{"formula": "Co2MnAl", "sg": "#123", "xc": "optB88-vdW", "remark": "other calculations of this phase find no net moment", "magnetic moment [μB per formula unit]": 4.05}
{"formula": "GaCrO3", "sg": "#62", "xc": "r2SCAN+U", "magnetic moment [μB/formula unit]": 0.00}
{"formula": "zircon-type LuVO4", "xc": "HSE06", "net moment per formula unit [μB]": 0.00}
{"formula": "Sc6Sn2O", "sg": "#164", "xc": "r²SCAN", "remark": "the magnetic order is undecided", "magnetic moment per formula unit [μB]": 4.87}
{"formula": "SrCaAl4O8", "sg": "#4", "xc": "r²SCAN", "magnetic moment [μB per formula unit]": 0.00}
{"formula": "Sc3Ag3VTe8", "sg": "#166", "xc": "r²SCAN", "remark": "another spin order may be lower", "total spin moment [μB/formula unit]": 1.67}
{"formula": "BeGa2Te2", "sg": "Pnna", "xc": "r2SCAN+rVV10", "total magnetic moment per formula unit [μB]": 0.00}
{"formula": "BaSrPd4Si4", "sg": "#123", "xc": "r²SCAN", "total magnetization per formula unit [μ_B]": 0.00}
{"formula": "NaCdSb", "sg": "Pnma", "xc": "r²SCAN", "total spin moment per formula unit [μB]": 0.00}
{"formula": "HfTi2WO8", "sg": "Imm2", "xc": "HSE06", "remark": "doubtful: the run may have ended in a false, metastable or unconverged electronic or spin state", "magnetic moment [μB per formula unit]": 0.01}
{"formula": "Ba4CrSe5", "sg": "#129", "xc": "r2SCAN+rVV10", "remark": "the magnetic order is undecided", "net magnetic moment [μB per formula unit]": 4.0}
{"formula": "Cs2CoClF5", "sg": "#107", "xc": "HSE06", "remark": "another spin order may be lower", "total spin moment [μB/formula unit]": 1.00}
{"formula": "VNi2Al3", "sg": "#123", "xc": "r²SCAN", "total spin moment [μB/formula unit]": 0.00}
{"formula": "CaFeF5", "sg": "P21/c", "xc": "r2SCAN+U", "total magnetic moment [μB/formula unit]": 0.00}
{"formula": "FeBrCl", "sg": "#82", "xc": "r2SCAN+U", "total spin moment [μB/formula unit]": 0.00}
{"formula": "In7Ge3", "sg": "#164", "xc": "r²SCAN", "magnetic moment [μB per formula unit]": 0.00}
{"formula": "Mn2TeO6", "sg": "P312", "xc": "r2SCAN+U", "net magnetic moment [μB per formula unit]": 8.00}
{"formula": "Nb3V(PO4)6", "sg": "#1", "xc": "r2SCAN+U", "net moment per formula unit [μB]": 2.00}
{"formula": "Ti21N23", "sg": "#123", "xc": "r²SCAN", "magnetic moment per formula unit [μB]": 0.00}
{"formula": "RbAcSbH", "sg": "#129", "xc": "r2SCAN+rVV10", "net magnetic moment [μB/formula unit]": 0.00}
{"formula": "NaPS3", "sg": "#6", "xc": "r2SCAN+rVV10", "net moment per formula unit [μB]": 0.00}
{"formula": "CoTi(PO4)2", "sg": "#2", "xc": "r2SCAN+U", "magnetic moment per formula unit [μB]": 0.00}
{"formula": "SiP", "sg": "#164", "xc": "r2SCAN+rVV10", "magnetic moment [μB per formula unit]": 0.00}
{"formula": "Na2NiTiO4", "sg": "#13", "xc": "r2SCAN+U", "total magnetization per formula unit [μ_B]": 0.00}
{"formula": "CaLu2HfO6", "sg": "#2", "xc": "r²SCAN", "magnetic moment [μB/formula unit]": 0.00}
{"formula": "LiMg2SbP", "sg": "Cm", "xc": "rev-vdW-DF2", "net magnetic moment [μB per formula unit]": 0.00}
{"formula": "Pd4SiSb", "sg": "#62", "xc": "r2SCANh", "magnetic moment per formula unit [μB]": 0.00}
{"formula": "CaGa", "sg": "Cmcm", "xc": "optB86b-vdW", "net magnetic moment [μB per formula unit]": 0.00}
{"formula": "Rb7Bi4Hf3TaO18", "sg": "#6", "xc": "r²SCAN", "net magnetic moment [μB/formula unit]": 0.00}
{"formula": "Hg3ZnS4", "sg": "Cmcm", "xc": "r²SCAN", "total spin moment [μB/formula unit]": 0.00}
{"formula": "Ba2CaPt3O6", "sg": "#69", "xc": "r²SCAN", "magnetic moment [μB per formula unit]": 0.00}
{"formula": "Sr2SeCl2", "sg": "#164", "xc": "PBE", "total magnetic moment [μB per formula unit]": 0.00}